Calculated properties

Ru4Ba7O15Br2 in R-3m by DFT-r2SCAN (remark: the magnetic order is undecided) => net magnetic moment 0.07 μB/atom